DFT results

According to r2SCAN+rVV10, Te4O9 (R-3) has an E_f of -1.1 eV per atom.

At the r2SCAN level, Sr2ZnRhO6 (Fm-3m) shows an E_f of -1.9 eV per atom.

At the r2SCAN level, Pt9Si (P4/nmm) shows an E_f of -0.2 eV per atom.

According to SCAN, V4C2GaSn (P-6m2) (remark: doubtful: it includes the strain energy of another functional's geometry) has an E_f of -0.5 eV per atom.